Simulation summary

Co2Pd2SiGe (space group P-6m2, No. 187) by PET-OMat-S (machine-learned potential) (remark: not the ground state) → unit cell volume 79.33 Å³, number of formula units Z 1, volume per atom 13.22 Å³
Ag5GeVO7 (space group P21) by DFT (r2SCAN) → unit cell volume (28 atoms) 408.2 Å³
CsKPdGe2 (space group P-6m2, No. 187) by DFT (r2SCAN) → unit cell volume 212.2 Å³, number of formula units Z 1, volume per atom 42.45 Å³
Ta4CoSi (space group I422) by hybrid DFT (HSE06) → unit cell volume (Z = 2) 187.8 Å³, volume per atom 15.65 Å³
MgSi4C4O (space group P3m1, No. 156) by r2SCAN+rVV10 → unit cell volume 102.2 Å³, number of atoms in the cell 10
RbLiZnS2 (space group C2/c, No. 15) by mBEEF → unit cell volume 451.6 Å³, number of atoms in the cell 20
CdHf2Mo (space group P4/mmm, No. 123) by MS-B86bl → unit cell volume (Z = 1) 78.62 Å³
Lu5BiS4 (space group Immm) by DFT (r2SCAN) → unit cell volume 427.9 Å³, number of formula units Z 2, volume per atom 21.39 Å³